Computed values

[PET-OMat-S (machine-learned potential)] orthorhombic YZr2Ni3Al3 (Amm2, no. 38): cell volume = 300.3 Å³, number of atoms in the cell = 18
[PET-OMat-S (machine-learned potential)] rhombohedral TlYS2 (R-3m, no. 166): volume of the unit cell (hexagonal axes, Z = 3) = 317.9 Å³